DFT results

- NdCuOTe [P4/nmm], electrons: HSE06 Seebeck coefficient at 600 K and a carrier concentration of 1e+18 cm⁻³ -701 uV/K, Seebeck coefficient at 600 K and a carrier concentration of 1e+19 cm⁻³ -503 uV/K, Seebeck coefficient at 600 K and a carrier concentration of 1e+20 cm⁻³ -307 uV/K, Seebeck coefficient at 600 K and a carrier concentration of 1e+21 cm⁻³ -124 uV/K